First-principles data

Within r2SCAN+U, spessartine (Mn3Al2Si3O12) is found to have a K_0 of 178 GPa. Experimentally, it has a bulk modulus of 171.8 GPa (spessartine, powder, static compression XRD).